DFT results

* Ti7HfPb8O24 in Pm-3m: HSE unit cell volume 493.2 Å³, number of formula units Z 1, volume per atom 12.33 Å³
* NbNaO2 in P3m1: MACE-MPA-0 (machine-learned potential) (remark: doubtful: it relaxed to a cell whose proportions differ from the given one's by over 8%) unit cell volume 94.61 Å³, number of atoms in the cell 8, volume per atom 11.83 Å³
* Lu2BaSe4 in Fd-3m: r2SCAN+D3(BJ)-ATM unit cell volume (Z = 8) 1805 Å³
* V2SrRb2O6 in I4/mmm: r²SCAN unit cell volume 328.5 Å³, number of atoms in the cell 22
* LiGaSi2Se6 in Cc: HSEsol unit cell volume (Z = 4) 1002 Å³
* ordered Mg0.25Zn0.25Cd0.5S0.5Se0.5 in Pm: PBEsol+U unit cell volume (8 atoms) 193.8 Å³
* ZnMnPCl in R3m: MACE-MPA-0+D3(BJ) (machine-learned potential) (remark: not the ground state) unit cell volume (hexagonal axes) 263.7 Å³, number of formula units Z 3
* Na2KRb3P2 in P-4m2: r2SCAN+rVV10 unit cell volume 227.0 Å³, number of formula units Z 1
* C17H15BrOS in P21: r2SCAN+rVV10 unit cell volume 700.0 Å³, number of formula units Z 2, volume per atom 10.00 Å³
* ZnAt2 in P42/nmc: r2SCAN+D4+SOC unit cell volume (Z = 2) 241.1 Å³
* VSr2O3Cl in Pmmn: r2SCAN+U+rVV10 unit cell volume (14 atoms) 219.4 Å³
* Sc2NiPtSb2 in Pm: r²SCAN unit cell volume 482.4 Å³, number of formula units Z 4
* La4PoTe5 in Pmc21: r2SCAN+rVV10 unit cell volume 691.8 Å³, number of atoms in the cell 20
* TaYGe in P4/nmm: LDA unit cell volume (Z = 2) 119.8 Å³, volume per atom 19.97 Å³
* Au2Cr in Fmmm: r²SCAN unit cell volume 200.7 Å³, number of formula units Z 4, volume per atom 16.73 Å³
* ordered HfGa0.5Al1.5 in R-3m: optB88-vdW unit cell volume (hexagonal axes, 18 atoms) 308.5 Å³
* CsIO3 in Pmn21: GGA-PBEsol unit cell volume (Z = 2) 195.4 Å³
* IrNaSe2 in R3m: PET-OMat-S (machine-learned potential) unit cell volume (hexagonal axes) 256.1 Å³, number of atoms in the cell 12
* Sn2Zn2SeTe3 in R-3m: GGA-PBEsol unit cell volume (hexagonal axes) 608.9 Å³, number of formula units Z 3
* HfRb2ClBr5 in I4mm: r²SCAN unit cell volume 607.2 Å³, number of formula units Z 2
* SnTi2SrO6 in Fm-3m: MACE-MPA-0 (machine-learned potential) unit cell volume 491.3 Å³, number of formula units Z 4
* BeRb2O2 in I4/mmm: HSEsol unit cell volume 203.0 Å³, number of formula units Z 2
* VNbO5 in P4/n: r2SCAN+U unit cell volume 184.4 Å³, number of atoms in the cell 14
* ordered In0.5Ga3Al1.5SbP6 in C2: PET-OMAD-S (machine-learned potential) unit cell volume (48 atoms) 1033 Å³
* NbSb2 in C2/m: PET-OMAD-S (machine-learned potential) unit cell volume (12 atoms) 266.2 Å³, volume per atom 22.18 Å³
* Pt2Ge in P63/mmc: r²SCAN unit cell volume 94.08 Å³, number of formula units Z 2
* Al2BAs3 in P3m1: GGA-PBEsol unit cell volume 118.9 Å³, number of formula units Z 1
* Sb4S3SeTe2 in R3m: LDA unit cell volume (hexagonal axes) 774.7 Å³, number of formula units Z 3
* Co5Fe2Si in Pbam: r²SCAN unit cell volume (16 atoms) 175.7 Å³
* HgCaSrF6 in Imm2: GGA-PBEsol unit cell volume (Z = 2) 260.4 Å³, volume per atom 14.46 Å³
* Al5Pt2La in Immm: r²SCAN unit cell volume 298.9 Å³, number of formula units Z 2
* TiFeIrSi in F-43m: r²SCAN unit cell volume (Z = 4) 207.4 Å³